Simulation summary

LaZnIn2 [Cmcm]; r2SCAN meta-GGA; field gradient Vzz (La): 2.54 ×10²¹ V/m²; field gradient's asymmetry (La): 0.35; quadrupole coupling size (La): 12.7 MHz; highest NQR line (La): 2.68 MHz; field gradient Vzz (Zn): -1.11 ×10²¹ V/m²; field gradient's asymmetry (Zn): 0.86